| compound | space group | theory | total magnetic moment per formula unit [μB] |
|---|---|---|---|
| Ba1 Cr2 Mo2 O11 | R-3m | PBE+U | 0.00 |
| La1 Pb1 Pt2 | P63/mmc | r²SCAN | 0.00 |